Computed values

strontium vanadium chromium oxide (SrV2CrO7) in No. 59 | PBE+U (remark: another spin order may be lower) | total spin moment per formula unit 4.00 μB